DFT results

At the r2SCAN level, Y2CuAgGa2 (space group P3m1) shows an interband part of Im ε(ω) at a photon energy of 3 eV of 6.7 and an interband part of Im ε(ω) at a photon energy of 5 eV of 9.4.

According to r2SCAN, Nb2VZn (space group P4/mmm) has an interband part of Im ε(ω) at a photon energy of 3 eV of 28 and an interband part of Im ε(ω) at a photon energy of 5 eV of 11.

According to r2SCAN, orthorhombic RhGeO4 (space group Cmmm) has an interband part of Im ε(ω) at a photon energy of 0.5 eV of 27, an interband part of Im ε(ω) at a photon energy of 0.75 eV of 13, an interband part of Im ε(ω) at a photon energy of 1 eV of 5.5, an interband part of Im ε(ω) at a photon energy of 1.25 eV of 3.1, an interband part of Im ε(ω) at a photon energy of 1.5 eV of 1.8 and an interband part of Im ε(ω) at a photon energy of 2 eV of 2.8.

At the r2SCAN level, MgMnPt4Al2 (space group R-3m) shows an interband part of Im ε(ω) at a photon energy of 0.5 eV of 53, an interband part of Im ε(ω) at a photon energy of 0.75 eV of 19, an interband part of Im ε(ω) at a photon energy of 1 eV of 11, an interband part of Im ε(ω) at a photon energy of 1.25 eV of 13, an interband part of Im ε(ω) at a photon energy of 1.5 eV of 13 and an interband part of Im ε(ω) at a photon energy of 2 eV of 8.6.

At the r2SCAN+rVV10 level, La4OsRhCl2 (space group P2/m) shows an interband part of Im ε(ω) at a photon energy of 3 eV of 13 and an interband part of Im ε(ω) at a photon energy of 5 eV of 6.7.

According to r2SCAN+rVV10, rhombohedral HfSrSb2 (space group R-3m) has an interband part of Im ε(ω) at a photon energy of 3 eV of 10 and an interband part of Im ε(ω) at a photon energy of 5 eV of 8.7.

At the r2SCAN level, tetragonal Rh2MnHf (space group P4/mmm) shows an interband part of Im ε(ω) at a photon energy of 3 eV of 17 and an interband part of Im ε(ω) at a photon energy of 5 eV of 13.

At the r2SCAN level, tetragonal Rh5ScCa2Ge2 (space group P4/mbm) shows an interband part of Im ε(ω) at a photon energy of 0.5 eV of 85, an interband part of Im ε(ω) at a photon energy of 0.75 eV of 43, an interband part of Im ε(ω) at a photon energy of 1 eV of 28, an interband part of Im ε(ω) at a photon energy of 1.25 eV of 21, an interband part of Im ε(ω) at a photon energy of 1.5 eV of 17 and an interband part of Im ε(ω) at a photon energy of 2 eV of 14.

At the r2SCAN level, cubic WNbTaTi (space group F-43m) shows an interband part of Im ε(ω) at a photon energy of 3 eV of 18 and an interband part of Im ε(ω) at a photon energy of 5 eV of 18.

At the r2SCAN+rVV10 level, monoclinic SbTeSe (space group C2/m) shows an interband part of Im ε(ω) at a photon energy of 3 eV of 26 and an interband part of Im ε(ω) at a photon energy of 5 eV of 4.6.

According to r2SCAN, orthorhombic GaTi3C (space group Cmcm) has an interband part of Im ε(ω) at a photon energy of 3 eV of 14 and an interband part of Im ε(ω) at a photon energy of 5 eV of 11.

At the r2SCAN level, orthorhombic CoMg2La3 (space group Cmmm) shows an interband part of Im ε(ω) at a photon energy of 0.5 eV of 86, an interband part of Im ε(ω) at a photon energy of 0.75 eV of 57, an interband part of Im ε(ω) at a photon energy of 1 eV of 48, an interband part of Im ε(ω) at a photon energy of 1.25 eV of 37, an interband part of Im ε(ω) at a photon energy of 1.5 eV of 28 and an interband part of Im ε(ω) at a photon energy of 2 eV of 18.